Computed values

Q: What does r2SCAN with HSE06 band edges give for K on Ba's site in BaSm2PtO5 (space group P4/mbm) (remark: further charges may be stable)?
A: The unpaired electron count at charge 0 is 1 and the unpaired electron count at charge -1 is 0.00.